Computed values

| formula | symmetry | theory | remark | result |
|---|---|---|---|---|
| K2NiF4-type CoLaSrO₄ | #107 | r²SCAN+U | - | maximum phonon frequency 749 cm⁻¹; highest zone-center longitudinal optical phonon frequency 691 cm⁻¹; ⟨ωph⟩ 311 cm⁻¹; Debye temperature from the mean phonon frequency 597 K; width of the largest phonon bandgap 0 cm⁻¹; ZPE 57.9 meV atom⁻¹ |
| Hf(CN₂)₂ (hafnium carbodiimide) | #60 | r²SCAN | - | maximum phonon frequency 2312 cm⁻¹; ⟨ωph⟩ 606 cm⁻¹; Debye temperature from the mean phonon frequency 1163 K; width of the largest phonon bandgap 679 cm⁻¹; ZPE 112.8 meV atom⁻¹; cV(298 K) 0.433 J/g·K |
| CuSbF₇ | #74 | r²SCAN | - | maximum phonon frequency 724 cm⁻¹; highest zone-center longitudinal optical phonon frequency 724 cm⁻¹; ⟨ωph⟩ 293 cm⁻¹; Debye temperature from the mean phonon frequency 561 K; width of the largest phonon bandgap 61 cm⁻¹; ZPE 54.4 meV atom⁻¹ |
| CrBiSe₃ | #11 | r²SCAN+rVV10 | may be too low, without LO-TO splitting | maximum phonon frequency 261 cm⁻¹ |
| FeTb₂C₄ | #72 | r²SCAN | may be too low, without LO-TO splitting | maximum phonon frequency 1334 cm⁻¹ |
| P2S7 | P-1 | r²SCAN+rVV10 | - | maximum phonon frequency 726 cm⁻¹; ⟨ωph⟩ 279 cm⁻¹; Debye temperature from the mean phonon frequency 535 K; width of the largest phonon bandgap 126 cm⁻¹; ZPE 51.9 meV atom⁻¹; cV(298 K) 0.652 J/g·K |
| HoTlSe₂ | #166 | r²SCAN+rVV10 | - | maximum phonon frequency 201 cm⁻¹; highest zone-center longitudinal optical phonon frequency 201 cm⁻¹; ⟨ωph⟩ 102 cm⁻¹; Debye temperature from the mean phonon frequency 196 K; width of the largest phonon bandgap 7 cm⁻¹; ZPE 19.0 meV atom⁻¹ |
| GaMg₂CuS₄ | #121 | r²SCAN | - | maximum phonon frequency 425 cm⁻¹; highest zone-center longitudinal optical phonon frequency 424 cm⁻¹; ⟨ωph⟩ 232 cm⁻¹; Debye temperature from the mean phonon frequency 445 K; width of the largest phonon bandgap 0 cm⁻¹; ZPE 43.2 meV atom⁻¹ |
| IrPSe | #29 | r²SCAN | - | maximum phonon frequency 461 cm⁻¹; highest zone-center longitudinal optical phonon frequency 461 cm⁻¹; ⟨ωph⟩ 254 cm⁻¹; Debye temperature from the mean phonon frequency 487 K; width of the largest phonon bandgap 117 cm⁻¹; ZPE 47.2 meV atom⁻¹ |
| Hf₂Mg₂BaO₇ | #139 | r²SCAN | - | maximum phonon frequency 819 cm⁻¹; highest zone-center longitudinal optical phonon frequency 759 cm⁻¹; ⟨ωph⟩ 327 cm⁻¹; Debye temperature from the mean phonon frequency 628 K; width of the largest phonon bandgap 70 cm⁻¹; ZPE 60.9 meV atom⁻¹ |
| CuH₁₀C₁₀P₂O₂I | #5 | r²SCAN+rVV10 | - | maximum phonon frequency 3554 cm⁻¹; highest zone-center longitudinal optical phonon frequency 3554 cm⁻¹; ⟨ωph⟩ 1019 cm⁻¹; Debye temperature from the mean phonon frequency 1955 K; width of the largest phonon bandgap 1537 cm⁻¹; ZPE 189.5 meV atom⁻¹ |
| BiZnCa₂As | #11 | r²SCAN+rVV10 | - | maximum phonon frequency 287 cm⁻¹; highest zone-center longitudinal optical phonon frequency 287 cm⁻¹; ⟨ωph⟩ 132 cm⁻¹; Debye temperature from the mean phonon frequency 254 K; width of the largest phonon bandgap 39 cm⁻¹; ZPE 24.6 meV atom⁻¹ |
| In₂BaSe₂S₂ | #66 | r²SCAN+rVV10 | - | maximum phonon frequency 342 cm⁻¹; ⟨ωph⟩ 151 cm⁻¹; Debye temperature from the mean phonon frequency 289 K; width of the largest phonon bandgap 31 cm⁻¹; ZPE 28.0 meV atom⁻¹; cV(298 K) 0.280 J/g·K |
| elpasolite CuNaK₂F₆ | - | r²SCAN | - | maximum phonon frequency 556 cm⁻¹; highest zone-center longitudinal optical phonon frequency 553 cm⁻¹; ⟨ωph⟩ 236 cm⁻¹; Debye temperature from the mean phonon frequency 453 K; width of the largest phonon bandgap 96 cm⁻¹; ZPE 43.9 meV atom⁻¹ |
| Ca(NH₃)₂(BH₄)₂ (calcium borohydride diammoniate) | #60 | r²SCAN+rVV10 | - | maximum phonon frequency 3543 cm⁻¹; ⟨ωph⟩ 1198 cm⁻¹; Debye temperature from the mean phonon frequency 2299 K; width of the largest phonon bandgap 952 cm⁻¹; ZPE 222.9 meV atom⁻¹; cV(298 K) 1.96 J/g·K |
| half-Heusler CdLiAs | - | r²SCAN | - | maximum phonon frequency 309 cm⁻¹; highest zone-center longitudinal optical phonon frequency 294 cm⁻¹; ⟨ωph⟩ 170 cm⁻¹; Debye temperature from the mean phonon frequency 327 K; width of the largest phonon bandgap 76 cm⁻¹; ZPE 31.7 meV atom⁻¹ |